## Cr23C6 in Fm-3m
revPBE+D3 results
m_spin(Cr): 0.00 μ_B